Calculated properties

With HSE06, we obtain for Ge2Sb2Se2Te3 (space group Cm) (+1.5% uniaxial strain along [100]) a calculated smallest direct gap of 0.264 eV. Calculations on triclinic Ag1 F4 Mn1 (space group P-1) with PBE yield a magnetic moment of 0.67 μB/atom. With PBEsol, we obtain for tetragonal ordered Hf0.5Zr0.5C (space group P4/nmm) (2 + 2 superlattice) a density of states within about 0.4 eV of the Fermi level of 0.157 states/eV per atom. Calculations on orthorhombic Au1 K2 (space group Cmcm) with r²SCAN, for the best-conducting or the mean polarisation (remark: above a zero of ε1 at 1.64 eV that is too damped to count) yield an energy of the lowest plasmon for the best-conducting or the mean polarisation of 2.22 eV.